DFT results

ScTiBi₂O₆ in Amm2, No. 38 by AM05 → volume of the unit cell 268.6 Å³, number of formula units Z 2
olivine ZnTm₂S₄ by PBE0 → volume of the unit cell (Z = 4) 648.5 Å³
InScY₂ in P2₁/m, No. 11 by r²SCAN → volume of the unit cell 223.8 Å³, number of atoms in the cell 8
MgHg3Te4 in P3m1 by BLYP → volume of the unit cell 308.7 Å³, number of formula units Z 1